Simulation summary

Within r2SCAN+U+rVV10 shifted to the HSE06 gap, IrCrBr6 (C2, monoclinic) is found to have a theoretical onset above band gap of 0.13 eV, an onset of direct absorption at 10 per μm of 2.77 eV, a direct absorption at 589 nm of 0.00 per μm and an efficiency of an ideal solar cell 0.5 μm thick by direct absorption of 12.3 %. DyPr2Cs3S6 (C2/m, monoclinic) was studied in r2SCAN+rVV10, where its energy of formation equals -2.13 eV/atom. Within r2SCAN+rVV10, Bi2Te3 (R3m, rhombohedral) (evaluated at temperature T = 600 K) is found to have a lattice thermal conductivity (a) of 1.1 W/(m K), a lattice thermal conductivity (b) of 1.1 W/(m K) and a lattice thermal conductivity (c) of 0.38 W/(m K). CdCu2GeSe3S (Cm, monoclinic) was studied in r2SCAN + spin-orbit coupling (remark: The undoped crystal's own electrons and holes change the coefficient by 10 μV/K or more up to 10¹⁹ per cm³ at 600 K and up to 10²⁰ at 900 K, and the second set's often at heavier doping and lower temperature too. Those values, of which some even have their sign reversed, hang on the gap, and on giving electrons and holes the same relaxation time. r2SCAN usually makes a gap too narrow. HSE06 gives these bands a gap of 0.97 eV), where its undoped Seebeck coefficient (best conducting, 300 K) equals -330 μV/K, its undoped Seebeck coefficient (best conducting, 600 K) equals -167 μV/K, its undoped Seebeck coefficient (best conducting, 900 K) equals -117 μV/K, its undoped Seebeck coefficient (second, 300 K) equals -379 μV/K, its undoped Seebeck coefficient (second, 600 K) equals -169 μV/K and its undoped Seebeck coefficient (second, 900 K) equals -111 μV/K. Zr3Te (I-4, tetragonal) was studied in r²SCAN, where its energy of formation equals -0.58 eV/atom. Within r2SCAN+U, MgTiO4B (Pmc2_1, orthorhombic) is found to have an energy of formation of -3.02 eV/atom. Within GGA-PBEsol, Ga2PSb (Cm, monoclinic) (at the lattice parameters of Ga2AsSb) (remark: without LO-TO splitting) is found to have a top optical phonon of 324 cm-1. CoPd3 (P63/mmc) was studied in GGA-PBEsol, where its energy of formation equals 0.06 eV/atom. CuAgYTe3 (P2_1/m, monoclinic) was studied in r2SCAN+rVV10, where its plasma frequency equals 2.22 eV, its rms Fermi velocity equals 3.18 ×10⁵ m/s, its resistivity times mean free path equals 35.5 ×10⁻¹⁶ Ω m², its lowest plasma frequency equals 1.33 eV, its highest plasma frequency equals 2.59 eV and its resistivity times mean free path along best axis equals 26.9 ×10⁻¹⁶ Ω m². Within r²SCAN, RuCrZrTa (P4mm, tetragonal) (at the lattice parameters of TaNbCrRu) is found to have a mean distance to the nearest neighbour of 2.672 Å and a mean distance from the Zr site to its 14 nearest neighbours of 2.902 Å. PtPd3Ni2 (C2/m, monoclinic) was studied in r²SCAN, where its elastic constant (C11) equals 255 GPa, its elastic constant (C12) equals 148 GPa, its elastic constant (C13) equals 169 GPa, its elastic constant (C22) equals 246 GPa, its elastic constant (C23) equals 162 GPa and its elastic constant (C33) equals 245 GPa. Within r2SCAN+U, Nb2CrO6 (P4_2/mnm, tetragonal) is found to have a distance to the next valence band of its spin of 0.00 eV.